According to PET-MAD-S 1.6 (machine-learned potential), BiSbSeTe2 (Imm2) has a volume of the conventional unit cell of 622.9 Å³, a number of atoms in the cell of 20 and a volume per atom of 31.14 Å³.
At the r²SCAN+rVV10 level, Au2WSiTe5 (P1) shows a volume of the unit cell of 963.0 Å³ and a number of formula units Z of 4.
According to DFT (r2SCAN), HfTi3C2 (P-3m1) has a unit cell volume of 169.2 Å³ and a number of formula units Z of 2.
According to DFT (r2SCAN), Ti4RhIn (P4/mmm) has a conventional cell volume (Z = 1) of 101.3 Å³ and a volume per atom of 16.89 Å³.
At the DFT (r2SCAN) level, HfMn2Si2 (Pbcm) shows a conventional cell volume of 277.0 Å³, a number of formula units Z of 4 and a volume per atom of 13.85 Å³.
At the WC level, Ta6Mo (I4/mmm) shows a unit cell volume (14 atoms) of 243.0 Å³.
According to DFT (r2SCAN), lithium strontium vanadate (Fdd2) has a unit cell volume of 723.5 Å³ and a number of atoms in the cell of 56.
According to DFT (LDA), CaZrN2 (R-3m) has a cell volume V (hexagonal axes) of 153.1 Å³ and a number of atoms in the cell of 12.
At the DFT (r2SCAN) level, Ti2V2Mo3 (C2/m) shows a conventional cell volume of 214.8 Å³ and a number of atoms in the cell of 14.
At the r²SCAN+U level, AgMnF4 (P-1) shows a unit cell volume of 85.56 Å³, a number of atoms in the cell of 6 and a volume per atom of 14.26 Å³.
At the MACE-MPA-0+D3(BJ) (machine-learned potential) level, Bi2FeAlO6 (R3) shows a volume of the conventional unit cell (hexagonal axes) of 359.5 Å³ and a number of formula units Z of 3.
According to DFT-PBEsol, W2BC2 (Imm2) has a conventional cell volume (Z = 2) of 92.34 Å³.
At the r²SCAN+U level, Zn4Fe4Rh3VO16 (C2/m) shows a conventional cell volume of 605.4 Å³ and a number of formula units Z of 2.
At the SCAN level, TiCuAl6 (Fm-3m) shows a conventional cell volume (Z = 4) of 482.0 Å³.
At the r²SCAN+U level, potassium nickel trichloride (P6_3/mmc) shows a unit cell volume of 240.7 Å³ and a number of atoms in the cell of 10.
According to OFR2, half-Heusler LiAlGe has a unit-cell volume of 209.9 Å³, a number of atoms in the cell of 12 and a volume per atom of 17.49 Å³.